First-principles data

When a film of cubic ZnGa₂O₄(110) on hexagonal SrP(101̄0) is calculated with r2SCAN+rVV10 with HSE06 band edges, the valence band offset ΔE_v (positive if lower in SrP) is -3.60 eV and the conduction band offset ΔE_c (positive if lower in SrP) is -0.317 eV.